Computed values

ordered GaP₀.₄As₀.₆ (space group Imm2) | OFR2 | cell volume 427.9 Å³ | number of atoms in the cell 20
LaPdGe (space group P63/mmc) | GGA-PBEsol | cell volume 133.8 Å³ | number of formula units Z 2 | volume per atom 22.29 Å³
NbWAl₁₀ (space group P312) | GGA-PBEsol | cell volume (Z = 1) 186.8 Å³
Sn₂ZrTiO₆ (space group Pmm2) | r²SCAN | cell volume 138.2 Å³ | number of atoms in the cell 10
Li₂Ga (space group P-62m) | DFT-LDA | cell volume (9 atoms) 132.8 Å³ | volume per atom 14.75 Å³
Nb₃Mo₂Cu (space group P4/mmm) | r2SCAN-L | cell volume 97.85 Å³ | number of atoms in the cell 6
Ag₃SbTe₂S₂ (space group C2) | r2SCAN+rVV10 | cell volume (Z = 2) 423.7 Å³
zinc-blende cadmium telluride | PET-OMat-S (machine-learned potential) | cell volume 291.1 Å³ | number of formula units Z 4
Hg₃SeTe₂ (space group C222) | r²SCAN | cell volume (Z = 4) 805.3 Å³
CoCu (space group P4/mmm) | GGA-PBE | cell volume (2 atoms) 23.11 Å³
Ag2CdGeSe2Te2 (space group P1) | HSE | cell volume (8 atoms) 235.1 Å³ | volume per atom 29.39 Å³
YTiTaIr₂ (space group I-4m2) | r²SCAN | cell volume (Z = 2) 198.1 Å³
Cs2ZnSnS4 (space group C2/c) | r2SCAN+rVV10 | cell volume (Z = 8) 1900 Å³
Ni₂Al (space group Pnma) | PET-OMat-S (machine-learned potential) | cell volume 138.0 Å³ | number of atoms in the cell 12
wurtzite beryllia | r2SCAN-L | cell volume (Z = 2) 27.59 Å³ | volume per atom 6.897 Å³
LuSi₂NbO₈ (space group I-4m2) | GGA-PBEsol | cell volume 257.5 Å³ | number of atoms in the cell 24